barium platinum boride Ba₂Pt₅B₄ in C2/m | r²SCAN | Fermi-level DOS including spin-orbit effects: 0.20 per eV per atom
intermetallic Ta₃V₂W in Cmmm | r²SCAN | Fermi-level DOS including spin-orbit effects: 0.88 per eV per atom | cohesive energy with SOC: 6.61 eV/atom
intermetallic Rh₂AuIn in Fm3̄m | r²SCAN | Fermi-level DOS including spin-orbit effects: 1.02 per eV per atom
Rh2IrO6 in Pnnm | r²SCAN | Fermi-level DOS including spin-orbit effects: 0.51 per eV per atom | cohesive energy with SOC: 4.67 eV/atom
manganese titanium telluride MnTi₂Te₆ in C2/m | r²SCAN+rVV10 | Fermi-level DOS including spin-orbit effects: 0.35 per eV per atom
intermetallic UAu₂Sn in I4/mmm | r²SCAN | Fermi-level DOS including spin-orbit effects: 0.47 per eV per atom
AuZn6Ga in P-1 | r²SCAN | Fermi-level DOS including spin-orbit effects: 0.24 per eV per atom
lanthanum neptunium oxide LaNp₄O₁₂ in C2/m | r²SCAN | Fermi-level DOS including spin-orbit effects: 0.12 per eV per atom
La2RuPt3Si4 in P-4m2 | r²SCAN | Fermi-level DOS including spin-orbit effects: 0.32 per eV per atom | cohesive energy with SOC: 5.93 eV/atom
intermetallic Hf₃In₄ in P4/mbm | r²SCAN | Fermi-level DOS including spin-orbit effects: 0.70 per eV per atom
niobium telluride NbTe₃ in Cmcm | r²SCAN+rVV10 | Fermi-level DOS including spin-orbit effects: 0.35 per eV per atom
InHfS2 in P3m1 | r²SCAN+rVV10 | Fermi-level DOS including spin-orbit effects: 0.41 per eV per atom